Ca2InGa (Fm-3m) was studied in r²SCAN, where its energy above the ground-state hull equals 50 meV/atom, its cohesive energy (E_coh) equals 2.86 eV/atom, its DOS(EF) equals 0.43 per eV per atom, its bare linear specific-heat coefficient γb equals 4.08 mJ/(mol K²) and its theoretical density equals 4.16 g cm⁻³.
Within r²SCAN, Zr3Ru2IrGa3 (P-62m) is found to have an energy above the ground-state hull of 64 meV/atom, a cohesive energy (E_coh) of 5.76 eV/atom, a DOS(EF) of 0.62 per eV per atom, a bare linear specific-heat coefficient γb of 13.23 mJ/(mol K²), a theoretical density of 9.55 g cm⁻³ and a SOC-corrected formation energy of -0.723 eV/atom.
Ba6Y3Cu9O20 (P-1) was studied in r²SCAN, where its energy above the ground-state hull equals 12 meV/atom, its cohesive energy (E_coh) equals 5.14 eV/atom, its DOS(EF) equals 0.14 per eV per atom, its bare linear specific-heat coefficient γb equals 12.2 mJ/(mol K²) and its theoretical density equals 6.27 g cm⁻³.
Y2Pd6B (Fm-3m) was studied in r²SCAN, where its energy above the ground-state hull equals 5 meV/atom, its cohesive energy (E_coh) equals 5.18 eV/atom, its DOS(EF) equals 1.07 per eV per atom, its bare linear specific-heat coefficient γb equals 22.68 mJ/(mol K²) and its theoretical density equals 9.43 g cm⁻³.